Computed values

| compound | symmetry | case | functional | total energy change on exchanging the positions of two nearby atoms [eV] |
|---|---|---|---|---|
| Ca2GeO4 | Pnma | Ca and Ge on each other's sites, charge: 0 | r2SCAN | 3.90 |
| Y₅TiN₆ | C2/m | Ti/Y site exchange, charge: 0 | r2SCAN | -0.15 |